Formula & Space group & Method & Disagreement between the RPA's formation energy and the functional's [eV per atom] \\
\hline
Hf3ZnO & Cmcm & derived from r2SCAN and from the RPA on formation and cohesion (on r2SCAN's orbitals) & 0.089 \\